Crystal & Symmetry & Functional & Result \\
\hline
Co2Ni2SiGe & P-6m2 & GGA-PBEsol & unit cell volume 65.09 Å³; number of formula units Z 1; volume per atom 10.85 Å³ \\
RuAgCu$_{2}$ & P4/mmm & MACE-MPA-0 (machine-learned potential) & unit cell volume (4 atoms) 55.89 Å³ \\
Y$_{5}$W$_{2}$S$_{12}$ & C2/m & r²SCAN & unit cell volume 864.5 Å³; number of atoms in the cell 38; volume per atom 22.75 Å³ \\
CuInBr$_{4}$ & I$\bar{4}$ & PET-OMAD-S (machine-learned potential) & unit cell volume 370.6 Å³; number of atoms in the cell 12; volume per atom 30.88 Å³ \\
LaScTe & P4/nmm & r²SCAN & unit cell volume (Z = 2) 168.7 Å³; volume per atom 28.12 Å³ \\
CrCoRh$_{6}$ & P4/mmm & r²SCAN & unit cell volume (Z = 1) 107.0 Å³; volume per atom 13.37 Å³ \\
NiPt$_{2}$Au$_{9}$ & C2/m & HSE & unit cell volume 397.9 Å³; number of atoms in the cell 24; volume per atom 16.58 Å³ \\
LuYO$_{3}$ & P2/m & SevenNet-l3i5 (machine-learned potential) & unit cell volume 133.4 Å³; number of atoms in the cell 10 \\
C$_{4}$H$_{7}$I$_{2}$NS$_{2}$ & Cc & r2SCAN+rVV10 & unit cell volume (Z = 4) 940.8 Å³ \\
Sn5Ge3 & P-43m & LDA & unit cell volume 229.4 Å³; number of atoms in the cell 8; volume per atom 28.68 Å³ \\
Li$_{2}$Zn$_{3}$Te$_{4}$ & P$\bar{4}$3m & LDA & unit cell volume (Z = 1) 224.3 Å³; volume per atom 24.92 Å³ \\
CdHgO$_{2}$ & R$\bar{3}$m & GGA-PBEsol & unit cell volume (hexagonal axes) 197.4 Å³; number of formula units Z 3 \\
NiZr$_{4}$S$_{8}$ & P3m1 & r²SCAN & unit cell volume 813.5 Å³; number of atoms in the cell 39 \\
Na$_{2}$AcYSe$_{4}$ & P2/m & SevenNet-0 (machine-learned potential) & unit cell volume 229.7 Å³; number of atoms in the cell 8; volume per atom 28.71 Å³ \\
Sc$_{6}$Se$_{2}$S & P2$_{1}$/c & r²SCAN & unit cell volume (Z = 2) 376.2 Å³ \\
MgPt6Si & P4/mmm & HSE03+SOC & unit cell volume (Z = 1) 117.7 Å³; volume per atom 14.72 Å³ \\